Computed values

matlockite-type bismuthyl iodide
functional: Meep, on r²SCAN+rVV10 with the gap of HSE06
extinction ratio of the wire-grid polariser at a wavelength of 248 nm: 46.5 dB
TM transmittance of the wire-grid polarizer at 248 nm: 31 %